First-principles data

Compound  Space group  System  Functional  Remark  Vacuum work function [eV]
rhombohedral chromium aluminum carbide (Cr2AlC)  R3m  (01-12) facet, outermost layer Al, subsurface Cr  r²SCAN  -  4.3
(010)-oriented monoclinic Ni7 Zr2 surface  C2/m  outermost layer 2 Ni, subsurface 2 Ni and 2 Ni  r²SCAN  -  4.8
MnNi5  -  (10-10) film, about 7 Å thick ({11-20} on the underlying hexagonal axes), with Co for the outermost Ni  r²SCAN  -  4.2
(21-30)-oriented hexagonal Ge5 Ti1 U3 surface  P63/mcm  -  r²SCAN  -  3.4
(100)-oriented orthorhombic B4 Mn2 Mo1 surface  Immm  film thickness 7.5 Å  BEEF-vdW  -  5.2
(101)-oriented tetragonal Ag2 Au1 S4 Si1 surface  I-42m  outermost layer a half layer of Au, subsurface S  r²SCAN  -  6.0
Ti6Mn5Pt  Immm  (100) surface, ending in Ti6Mn5Pt over Ti6Mn5Pt  r²SCAN  -  4.4
Gd2Zn6Ge3  P-62m  (11-21) surface, ending in Zn over Ge  r²SCAN  -  4.4
Fe2As  Amm2  (120) surface  r²SCAN  -  4.5
(001)-oriented monoclinic Au1 Ba3 Ni1 surface  C2/m  outermost layer Au, subsurface Ba  r2SCAN+rVV10  -  2.6
Ti4W  P21/m  (010) surface, 4.6 Å film  GGA-PBEsol  -  4.5
(11-20)-oriented rhombohedral N1 Ta3 surface  R-3c  -  r²SCAN  -  4.7
(11-20)-oriented rhombohedral Al1 Ba1 Zn2 surface  R-3m  film thickness 8.8 Å  r²SCAN  -  3.2
Mg5Ga2  C2/c  (001) surface, 9.1 Å film  HSE  -  3.7
(111)-oriented cubic Mn3 Pt1 surface  Pm-3m  film thickness 6.2 Å  GGA-PBEsol  doubtful  5.0
(101)-oriented tetragonal Sb2 Ti5 Zn1 surface  I4/mcm  film thickness 11.4 Å  LDA  -  3.6
CaMgLa2  P4mm  (110) surface, 10.4 Å film  HSE  -  2.8
(010)-oriented orthorhombic Ge1 Y2 Zn3 surface  Fmmm  outermost layer YZn2, subsurface YZnGe  r²SCAN  -  4.2
(0001)-oriented trigonal Co3 Fe1 Ga2 surface  P-3m1  outermost layer Co, subsurface Ga  r²SCAN  -  4.0
(011)-oriented orthorhombic Li1 N4 Nb2 Ta1 surface  Pmma  -  r²SCAN  -  3.6
SmMgPd  P-62m  (11-20) surface, ending in half a plane of Mg over 2 Sm  r²SCAN  -  2.8
(001)-oriented monoclinic Cu1 Ga1 V2 surface  P21/m  film thickness 8.3 Å  HSE  -  5.2
ScPd7Ge2  -  (100) film, about 8 Å thick (on the ordered crystal's own axes), with Cu for the outermost Pd  HSE  doubtful: the cells may differ in a second way, such as a distortion that only some of them made, so their differences needn't come from the stated change  4.3
Zr4N3  C2/m  (100) surface, ending in 2 Zr over 2 N  r²SCAN  -  4.5